{"formula": "NiRhCl6", "sg": "C2", "xc": "DFT-PBE", "remark": "another spin order may be lower", "net moment per formula unit [μB]": 1.00}
{"formula": "triclinic K2SiTe4", "sg": "P-1", "xc": "r2SCAN+rVV10", "net moment per formula unit [μB]": 0.00}
{"formula": "orthorhombic ZrIBr2", "sg": "Pmmn", "xc": "r2SCAN+rVV10", "net moment per formula unit [μB]": 0.00}
{"formula": "hexagonal ThBaN2", "sg": "P6_3/mmc", "xc": "r2SCAN+rVV10", "net moment per formula unit [μB]": 0.00}